Q: What does r²SCAN give for GaAlP2 (space group R3m, #160)?
A: The unit cell volume (hexagonal axes) is 245.0 Å³ and the number of formula units Z is 3.

Task: estimate the r2SCAN+rVV10 result for SrNiIn4 (space group Cmcm, #63).
Answer: unit cell volume 553.2 Å³ and number of atoms in the cell 24